Calculations on tetragonal CoLaMgY2 (space group P4/mmm, #123) with r²SCAN yield an ε2^inter(0.5 eV) of 69, an ε2^inter(0.75 eV) of 56, an ε2^inter(1 eV) of 36, an ε2^inter(1.25 eV) of 23, an ε2^inter(1.5 eV) of 22 and an ε2^inter(2 eV) of 14.
With HSE06, we obtain for rhombohedral IrNiRhRu (space group R3m, #160) a computed bandgap energy of 0.00 eV.
Calculations on TiNBr (space group R-3m) with r²SCAN+D3(BJ) yield a density of 4.886 g/cm³, an average nearest-neighbor distance ⟨dNN⟩ of 2.253 Å, an a of 3.431 Å, a length of lattice vector c of 28.35 Å and an avg. NN distance at the Ti site (4 neighbors) of 2.014 Å.
With r²SCAN+rVV10, we obtain for InGaBi (space group P21/m) an indium electric field gradient (Vzz) of -4.75 ×10²¹ V/m², an In quadrupolar asymmetry parameter ηQ of 0.33, an In quadrupolar coupling magnitude of 88.7 MHz, a maximum indium nuclear quadrupole resonance (NQR) frequency of 14.7 MHz, a gallium electric field gradient (Vzz) of -3.95 ×10²¹ V/m² and a Ga quadrupolar asymmetry parameter ηQ of 0.88.
With r²SCAN, we obtain for rhombohedral Cl8HgLi3Na3 (space group R-3m, #166) an E(VB) − E(VB−1) of 0.00 eV.
With HSE06, we obtain for cubic NbPt3 (space group Pm-3m, #221) (biaxial ε∥ = -0.5%, (001) plane) a density of states within about 0.2 eV of the Fermi energy of 1.088 states/eV per atom, a mean Fermi velocity ⟨vF⟩ of 2.863 10⁵ m/s, an E_strained − E_unstrained of 0.573 meV atom⁻¹ and a mean in-plane stress σ∥ (positive = tensile) of -1.393 GPa.
With HSE06, we obtain for monoclinic Na2Cu(SO4)2·6H2O (space group P2_1/c, #14) a computed direct band gap of 4.72 eV.
Calculations on trigonal AlAs2In3P2 (space group P3m1, #156) with GGA-PBEsol yield a computed direct band gap of 0.360 eV.
Calculations on monoclinic BiGaTe (space group Pm, #6) with r²SCAN+rVV10 yield a mean Bader atomic volume of bismuth of 42.9 Å^3, a mean Bader atomic volume of gallium of 20.2 Å^3 and a mean Bader atomic volume of tellurium of 41.1 Å^3.
With r²SCAN, we obtain for rhombohedral As3CsO12Zr2 (space group R-3c, #167) (T/K = 300) a lattice thermal conductivity along the a axis within a single 100 nm grain of 1.2 W m-1 K-1 and a lattice contribution to the thermal conductivity along b within one grain of size 100 nm of 1.2 W m-1 K-1.
With r²SCAN, we obtain for tetragonal Dy2O2Te (dysprosium oxytelluride) (space group I4/mmm, #139) a Fröhlich electron-phonon coupling parameter for holes of 2.07, an E_bind of the hole polaron of 69 meV, a m* (hole polaron) of 0.87 mₑ and a mean longitudinal optical phonon energy of 32 meV.
Calculations on orthorhombic Cd3K2Te4 (space group Pnma, #62) with r²SCAN+rVV10 yield an energy above the hull (EAH) of 0.0 meV atom⁻¹, an atomisation energy per atom of 2.57 eV atom⁻¹, a density of 4.93 g/cm³ and an E_form (SOC) of -0.798 eV atom⁻¹. Experiment gives Cd3K2Te4 (orthorhombic) a density of 4.93 g/cm³ (193 K, calculated from X-ray cell).
Calculations on orthorhombic AsRhSe (space group Pca2_1, #29) with r²SCAN yield a C44 of 75.1 GPa, a C55 of 75.8 GPa and a C66 of 75.8 GPa.
With r²SCAN, we obtain for CaCuAl (space group Pbcm) an E_form of -0.27 eV atom⁻¹.
With HSE06, we obtain for orthorhombic Al2As3In2N (space group Amm2, #38) (applied [100]–[001] shear of +6.75%) (remark: doubtful: the average over energy may be far from the value at the Fermi level itself, and can even change the other way) a density of states within about 0.2 eV of the Fermi energy of 0.061 states/eV per atom.
Calculations on the (10-11) surface of Ni3In2Ge (space group P6/mmm) with the study of adsorption in HSE06 (starting from r²SCAN's structures) yield a H adsorption energy (HSE06) of -0.20 eV, a S adsorption energy (HSE06) of -0.91 eV and an E_ads(H) − E_ads(S) (HSE06) of 0.71 eV.